DFT results

At the r2SCANh level, tetragonal MgHgZn2S4 in I-42m, tetragonal shows a unit cell volume of 347.8 Å³, a number of atoms in the cell of 16 and a volume per atom of 21.74 Å³. According to LDA, hexagonal In3PAs2 in P6_3mc, hexagonal has a unit cell volume of 318.8 Å³, a number of atoms in the cell of 12 and a volume per atom of 26.57 Å³. At the GGA-PBEsol level, monoclinic Sc8Au6CdIn in C2/m, monoclinic shows a unit cell volume (32 atoms) of 623.7 Å³. According to r²SCAN, rhombohedral NiPd3As8 in R-3, rhombohedral has a unit cell volume (hexagonal axes, Z = 3) of 635.8 Å³. According to r²SCAN, tetragonal SrRhIrGe2 in I-4m2, tetragonal has a unit cell volume (10 atoms) of 190.7 Å³. At the r²SCAN level, orthorhombic Ta2CoB2 in Immm, orthorhombic shows a unit cell volume (Z = 2) of 109.4 Å³. According to r²SCAN, hexagonal BaInSn in P-6m2, hexagonal has a unit cell volume (6 atoms) of 212.0 Å³. According to rVV10, monoclinic C14H14Cl2N2O4Pt in C2/c, monoclinic has a unit cell volume of 1578 Å³ and a number of formula units Z of 4. According to MACE-MPA-0+D3(BJ) (machine-learned potential), Pb2ZrTiO6 in P4mm has a unit cell volume (10 atoms) of 139.8 Å³. At the PBE+D3(BJ) level, tetragonal CdZnTe2 in P-4m2, tetragonal shows a unit cell volume of 126.9 Å³ and a number of formula units Z of 1. According to r²SCAN, α-Ta has a unit cell volume (2 atoms) of 36.29 Å³. At the r²SCAN level, triclinic MgIn2Se3S in P1, triclinic shows a unit cell volume (Z = 1) of 196.3 Å³ and a volume per atom of 28.04 Å³. At the MACE-MPA-0 (machine-learned potential) level, cubic NaAg3HfS4 in P-43m, cubic shows a unit cell volume of 234.5 Å³, a number of atoms in the cell of 9 and a volume per atom of 26.05 Å³. At the r2SCAN+SOC level, cubic LiVF6 in Fm-3m, cubic shows a unit cell volume (Z = 4) of 433.0 Å³ and a volume per atom of 13.53 Å³. According to r²SCAN, orthorhombic Ga2AlAs3 in Cmc2_1, orthorhombic has a unit cell volume (24 atoms) of 547.6 Å³ and a volume per atom of 22.82 Å³. According to PET-OMAD-S (machine-learned potential), monoclinic SnGe2Si3N8 in C2, monoclinic has a unit cell volume of 308.8 Å³ and a number of atoms in the cell of 28.